formula & space group & theory & result \\
\hline
CrHf$_{2}$Si$_{2}$ & P4/mbm & r2SCAN & conventional cell volume 159.0 Å³; number of formula units Z 2 \\
TaNb3V4O20 & Pm & PBE+U & conventional cell volume 483.6 Å³; number of formula units Z 1; volume per atom 17.27 Å³ \\